r²SCAN predicts that MgAl₂SnN₄ (space group Pc) has a total spin moment of 0.00 μB per formula unit.
vdW-DF2 gives NiGa₂Se₄ (space group I4̄) (remark: another spin order may be lower) a total spin moment of 1.97 μB per formula unit.
r²SCAN gives Ba2CuSi (space group Pmmn) a total spin moment of 0.00 μB per formula unit.
r²SCAN predicts that SrO (space group P4/nmm) has a total spin moment of 0.00 μB per formula unit.